First-principles data

1. TiSiO4 (Cmmm): rMS-RPBEl cell volume 112.2 Å³, number of atoms in the cell 12, volume per atom 9.351 Å³